{"formula": "C14H10Cl4Fe2N8", "sg": "#14", "xc": "r2SCAN+rVV10", "distance to the convex hull [meV/atom]": 189, "atomization energy per atom [eV per atom]": 5.04, "crystal density [g/cm3]": 2.13}
{"formula": "I6 In1 O18 Rb3", "sg": "#2", "xc": "r2SCAN", "distance to the convex hull [meV/atom]": 0.0, "atomization energy per atom [eV per atom]": 3.09, "crystal density [g/cm3]": 4.82, "energy of formation including the spin-orbit interaction [eV per atom]": -0.817}
{"formula": "Lu1 Rh1 Zn4", "sg": "#216", "xc": "r2SCAN", "distance to the convex hull [meV/atom]": 0.0, "atomization energy per atom [eV per atom]": 3.14, "crystal density [g/cm3]": 10.01}
{"formula": "Rb3K(O2)4", "sg": "I-42m", "xc": "r2SCAN", "distance to the convex hull [meV/atom]": 50, "atomization energy per atom [eV per atom]": 3.04, "crystal density [g/cm3]": 2.84}
{"formula": "Ag2 As1 Ba6", "sg": "#14", "xc": "r2SCAN", "distance to the convex hull [meV/atom]": 71, "atomization energy per atom [eV per atom]": 2.74, "crystal density [g/cm3]": 4.21}
{"formula": "Co2 F8 Na1 Ni1", "sg": "#65", "xc": "r2SCAN+U", "distance to the convex hull [meV/atom]": 28, "crystal density [g/cm3]": 4.16}
{"formula": "Cl1 Np1 O1", "sg": "#166", "xc": "r2SCAN+rVV10", "distance to the convex hull [meV/atom]": 100, "atomization energy per atom [eV per atom]": 6.12, "crystal density [g/cm3]": 7.55, "energy of formation including the spin-orbit interaction [eV per atom]": -3.027}
{"formula": "Ca1 Ga2 Se4", "sg": "#97", "xc": "r2SCAN+rVV10", "distance to the convex hull [meV/atom]": 34, "atomization energy per atom [eV per atom]": 3.86, "crystal density [g/cm3]": 4.74, "experiment": "Ca1 Ga2 Se4 (BaIn2Se4 type, Fddd): density 4.68 g/cm³ (directly measured density)"}
{"formula": "Mn1 Pa1 Rb1 Se4", "sg": "#11", "xc": "r2SCAN+rVV10", "distance to the convex hull [meV/atom]": 64, "atomization energy per atom [eV per atom]": 4.48, "crystal density [g/cm3]": 5.69, "energy of formation including the spin-orbit interaction [eV per atom]": -1.352}
{"formula": "Ba1 F10 Te2", "sg": "#15", "xc": "r2SCAN+rVV10", "distance to the convex hull [meV/atom]": 0.0, "atomization energy per atom [eV per atom]": 4.04, "crystal density [g/cm3]": 5.05, "energy of formation including the spin-orbit interaction [eV per atom]": -2.787}
{"formula": "Ba3TiAs4", "sg": "Pnma", "xc": "r2SCAN+rVV10", "distance to the convex hull [meV/atom]": 26, "atomization energy per atom [eV per atom]": 4.23, "crystal density [g/cm3]": 5.15}
{"formula": "Mn1 Rb6 Te4", "sg": "#186", "xc": "r2SCAN+rVV10", "distance to the convex hull [meV/atom]": 0.0, "atomization energy per atom [eV per atom]": 2.83, "crystal density [g/cm3]": 3.77, "energy of formation including the spin-orbit interaction [eV per atom]": -1.148}
{"formula": "Hg1 K2 O4 Sn1", "sg": "#5", "xc": "r2SCAN", "distance to the convex hull [meV/atom]": 82, "atomization energy per atom [eV per atom]": 3.49, "crystal density [g/cm3]": 5.42, "energy of formation including the spin-orbit interaction [eV per atom]": -1.392}
{"formula": "O3 Pr1 Ru1", "sg": "#62", "xc": "r2SCAN", "remark": "4f levels left out", "distance to the convex hull [meV/atom]": 49, "crystal density [g/cm3]": 7.75, "total magnetic moment μ_tot excluding 4f electrons [μB per formula unit]": 0.00}
{"formula": "C14H10N4O6S", "sg": "#2", "xc": "r2SCAN+rVV10", "distance to the convex hull [meV/atom]": 536, "atomization energy per atom [eV per atom]": 4.90, "crystal density [g/cm3]": 1.69}
{"formula": "Li5 O6 Tc1", "sg": "#12", "xc": "r2SCAN", "distance to the convex hull [meV/atom]": 0.0, "atomization energy per atom [eV per atom]": 4.59, "crystal density [g/cm3]": 3.75}
{"formula": "CsRhPbH6", "sg": "P3m1", "xc": "r2SCAN", "distance to the convex hull [meV/atom]": 44, "atomization energy per atom [eV per atom]": 2.70, "crystal density [g/cm3]": 5.29, "energy of formation including the spin-orbit interaction [eV per atom]": -0.130}
{"formula": "Br4 F2 Rb2 Zr1", "sg": "#12", "xc": "r2SCAN+rVV10", "distance to the convex hull [meV/atom]": 45, "atomization energy per atom [eV per atom]": 4.17, "crystal density [g/cm3]": 3.89}
{"formula": "Mn1 O8 Pb1 S2", "sg": "#96", "xc": "r2SCAN+U", "distance to the convex hull [meV/atom]": 0.0, "crystal density [g/cm3]": 4.76, "energy of formation including the spin-orbit interaction [eV per atom]": -1.738}
{"formula": "Li1 Nb7 O12", "sg": "#14", "xc": "r2SCAN", "distance to the convex hull [meV/atom]": 63, "atomization energy per atom [eV per atom]": 6.62, "crystal density [g/cm3]": 5.58}
{"formula": "Ga3AlSe4", "sg": "P63mc", "xc": "r2SCAN+rVV10", "distance to the convex hull [meV/atom]": 17, "atomization energy per atom [eV per atom]": 3.67, "crystal density [g/cm3]": 4.65}
{"formula": "Lu1 O2 Rb1", "sg": "#166", "xc": "r2SCAN", "distance to the convex hull [meV/atom]": 0.0, "atomization energy per atom [eV per atom]": 5.64, "crystal density [g/cm3]": 7.47, "experiment": "density 7.6 g/cm³"}
{"formula": "Fe2NbV3(PO4)6", "sg": "P1", "xc": "r2SCAN+U", "distance to the convex hull [meV/atom]": 24, "crystal density [g/cm3]": 3.45}
{"formula": "Cs2CuI8", "sg": "P-1", "xc": "r2SCAN+rVV10", "distance to the convex hull [meV/atom]": 37, "atomization energy per atom [eV per atom]": 2.28, "crystal density [g/cm3]": 4.76, "energy of formation including the spin-orbit interaction [eV per atom]": -0.698}